Computed values

Formula	Symmetry	Functional	Redness minus yellowness (a* − b*)
Fe5Ni	Cmmm, orthorhombic	DFT (r2SCAN)	-1.9